DFT results

compound & symmetry & system & observed & functional & remark & result \\
\hline
non-crystalline Si–C–H (25 at.% Si, 41 at.% C and 34 at.% H, ρ = 1.830 g/cm³) & - & - & - & r2SCAN+rVV10 & a learned potential made the glass & tensile modulus 103.046 GPa; mean bond length ⟨d⟩ 1.856 Å; per-atom formation energy 0.072 eV per atom; pressure (p) -3.089 GPa \\
tetragonal Sr$_{2}$Mn$_{2}$OTe$_{2}$F$_{2}$ & I4/mmm & -1.5% uniaxial strain along [110] & - & sX-LDA & - & calculated E$_{gap}$ 2.7 eV \\
tetragonal BaAuZn$_{2}$Sn & I4mm & - & - & DFT (r2SCAN) & - & ε′(633 nm) -0.05; absorptive part ε$_{2}$ of the complex permittivity for 633 nm light 22 \\
hexagonal BaCdGe & P6$_{3}$/mmc & - & - & r2SCAN + spin-orbit coupling & The undoped crystal's own electrons and holes change the coefficient by 10 μV/K or more up to 10²⁰ per cm³ at 300 K, up to 10²⁰ at 600 K and up to 10²⁰ at 900 K, and the second set's often at heavier doping and lower temperature too. Those values, of which some even have their sign reversed, hang on the overlap, and on giving electrons and holes the same relaxation time. r2SCAN can close a real gap. HSE06 gives these bands no gap & undoped Seebeck coefficient at room temperature -8 uV/K; undoped Seebeck coefficient at 600 K -4 uV/K \\
orthorhombic Y$_{2}$Rh$_{2}$CuSi$_{3}$(011) surface & Amm2 & top layer Y, then Rh, Si and Si & - & DFT (r2SCAN) & - & work function 3.4 eV \\
Ag(001) on C(111) (diamond structure) & - & - & Ag on C (diamond): work of adhesion 0.45 J/m² (1273 K, liquid metal, wetting angle) & r2SCAN+rVV10 & this method failed its lab check & work of separation 0.89 J m⁻²; work of adhesion (limited to the metal's work of cohesion) 0.89 J m⁻²; contact angle θ 108 deg \\
C2H3KS3 & P21/c & (001) surface, ending in S over H & - & r2SCAN+rVV10 & - & change in distance of the outermost S atoms from the slab midplane on relaxation -0.26 Å \\
BaMgAg2Zn2 & P-3m1 & - & - & DFT (r2SCAN) & - & B$_{0}$ 49 GPa \\